Simulation summary

According to r²SCAN, orthorhombic Sr2MnS3 (Pnma, orthorhombic) (at 300 K) has a frequency ω at which the normalized cumulative κL reaches 50% of 51 cm^-1 and a frequency ω at which the normalized cumulative κL reaches 90% of 123 cm^-1.

According to r2SCAN+U, cubic Mg6NiO8 (Fm-3m, cubic) (at 600 K) has a frequency ω at which the normalized cumulative κL reaches 50% of 129 cm^-1 and a frequency ω at which the normalized cumulative κL reaches 90% of 395 cm^-1.

At the r²SCAN level, BaAl4Sb2O12 (I4/m) (at 600 K) shows a frequency ω at which the normalized cumulative κL reaches 50% of 71 cm^-1 and a frequency ω at which the normalized cumulative κL reaches 90% of 297 cm^-1.

According to r²SCAN, SrAu2F8 (I422) (at 300 K) has a frequency ω at which the normalized cumulative κL reaches 50% of 28 cm^-1 and a frequency ω at which the normalized cumulative κL reaches 90% of 102 cm^-1.